Computed values

r2SCAN+rVV10 run on Tl2Cu2GeSe4 (space group Fmm2) finished: crystal density = 7.31 g cm⁻³, E_compound − E_competing phases = 22 meV/atom, cohesion energy = 3.43 eV per atom
r²SCAN run on WMo intermetallic (space group P4/nmm, No. 129) finished: computed band gap including spin-orbit coupling = 0.00 eV
r²SCAN run on In3Ga8Sn intermetallic (space group P3m1, No. 156) finished: mean atomic volume = 21 Å³ per atom
r2SCAN+rVV10 with HSE06 band edges run on magnesium cadmium telluride (MgCd3Te4) (space group I-42m, No. 121), interstitial hydrogen, growth conditions most conducive to defect formation finished: formation energy with the Fermi level at midgap = 2.07 eV
r²SCAN run on Zr2IrGa2 intermetallic (space group P4/mbm, No. 127) finished: 4d-projected local density of states at the Fermi level per eV per zirconium atom = 0.79, 5d-projected local density of states at the Fermi level per eV per iridium atom = 0.54, 4s-projected local density of states at the Fermi level per eV per gallium atom = 0.018, 4p-projected local density of states at the Fermi level per eV per gallium atom = 0.16
r²SCAN run on MgVCoRu intermetallic (space group F-43m, No. 216) finished: modulus of elasticity in shear = 95.2 GPa, elastic modulus = 239 GPa, Poisson coefficient = 0.26, crystal density = 7.53 g cm⁻³, bulk modulus = 165 GPa, universal anisotropic index = 0.01
r²SCAN run on barium hafnium oxide (Ba2HfO4) (space group I4/mmm, No. 139), at T = 600 K finished: cubic anharmonicity of the forces at classical thermal amplitudes as a percentage of the harmonic term = 22, Γ_4ph as a percentage of Γ_total for heat-carrying phonons = 23, coherence contribution to lattice thermal conductivity in percent = 18
r²SCAN run on Nb2BN (space group Cmcm, No. 63) finished: elastic modulus c44 = 164 GPa, elastic modulus c55 = 268 GPa, elastic modulus c66 = 167 GPa
r2SCAN+U run on SrCo(PO4)2 (space group C2/m) finished: elastic modulus c46 = -11.1 GPa
r²SCAN run on Sc0.367In0.633N (space group P63mc, No. 186), random alloy finished: heat of formation = -0.8 eV per atom
HSE run on BiPO4 (space group Cmcm, No. 63) finished: median optical excitation energy = 8.947 eV
r2SCAN+rVV10 run on strontium calcium tin nitride (SrCa2SnN) (space group P4/mmm, No. 123) finished: total spin moment (SOC included) = 0.33 μB per formula unit